Computed values

- TlGaF6 [R-3]: optB86b-vdW unit cell volume (hexagonal axes, 24 atoms) 319.2 Å³, volume per atom 13.30 Å³
- RbBiF₆ [R3̄]: DFT (r2SCAN) unit cell volume (hexagonal axes) 401.6 Å³, number of atoms in the cell 24, volume per atom 16.73 Å³
- VHCl₄ [C2/c]: r2SCAN+U+rVV10 unit cell volume (24 atoms) 572.6 Å³, volume per atom 23.86 Å³
- Ag₃PtAu₂ [C2]: DFT (r2SCAN) unit cell volume (12 atoms) 203.0 Å³
- AgZn2BO4 [I-42m]: HSEsol unit cell volume 162.2 Å³, number of atoms in the cell 16
- MgSnO3 [Amm2]: B3LYP unit cell volume (10 atoms) 170.3 Å³, volume per atom 17.03 Å³
- rutile-type SiO₂: r2SCAN+D3(BJ)-ATM unit cell volume 46.49 Å³, number of atoms in the cell 6
- V₁₃O₁₆ [Cm]: DFT (r2SCAN) unit cell volume (58 atoms) 575.9 Å³, volume per atom 9.930 Å³